Computed values

## TiPdNi4 (F-43m), +2.4% uniaxial strain along [001]
revTPSS results
density of states within about 0.2 eV of the Fermi level: 1.037 states/eV per atom

## Ti6PdPt (No. 200)
hybrid DFT (HSE06) results
density of states within about 0.2 eV of the Fermi level: 0.644 states/eV per atom

## LiMgLaPd2 (I-4m2)
WC results
density of states within about 0.2 eV of the Fermi level: 0.483 states/eV per atom

## LuScMn4C4 (No. 22), (001) plane strained biaxially by +3.6%, remaining dimensions unchanged
hybrid DFT (HSE06) results
density of states within about 0.2 eV of the Fermi level: 0.271 states/eV per atom
energy relative to the unstrained cell: 47.59 meV/atom
mean in-plane stress, positive in tension: 18.38 GPa

## ZrAu2Ga (Fm-3m), on the lattice of ZrCu2Ga
HISS+SOC results
density of states within about 0.2 eV of the Fermi level: 0.225 states/eV per atom

## WMoPd4 (P4/mmm), +4.5% shear strain between [001] and [110]
DFT (LDA) results
density of states within about 0.2 eV of the Fermi level: 0.728 states/eV per atom
energy relative to the unstrained cell: 12.25 meV/atom
shear stress: 6.061 GPa

## 1T-VS2
DFT (r2SCAN) results
density of states within about 0.2 eV of the Fermi level: 0.729 states/eV per atom
mean Fermi velocity: 3.101 10⁵ m/s

## Sr2NiCu3Si2 (No. 156), (11-20) surface, 8.1 Å slab
HSE03 results
density of states within about 0.2 eV of the Fermi level: 0.360 states/eV per atom

## Ba5AuZn4 (P4/mmm)
DFT (r2SCAN) results
density of states within about 0.2 eV of the Fermi level: 0.861 states/eV per atom

## La2AlSi, (110) thin film, ~10 Å thick, indexed on the ordered crystal's axes
DFT (r2SCAN) results
density of states within about 0.2 eV of the Fermi level: 0.618 states/eV per atom

## ZrNb (No. 221)
DFT (r2SCAN) results
density of states within about 0.2 eV of the Fermi level: 1.886 states/eV per atom
mean Fermi velocity: 4.295 10⁵ m/s

## La4Pd2Zn2BC (No. 139), uniaxially strained by -1.2% along [100]
MS0 results
density of states within about 0.2 eV of the Fermi level: 0.566 states/eV per atom